Simulation summary

Calculations on Li2SrPuBr8 in P-1 with r2SCAN+rVV10 yield a Nv at 300 K of 1.5e+20 cm⁻³, a separation of the two highest valence bands in the VBM spin channel of 0.03 eV and an absolute energy difference between the majority- and minority-spin VBMs of 0.10 eV.
With DFT (PBEsol), we obtain for Mg substituting for Ca (6-fold site) in Ca4IrO6 in R-3c (1 in 16) a net μ_spin per cell of 3.986 Bohr magnetons and a largest atomic spin magnetic moment of 0.576 Bohr magnetons.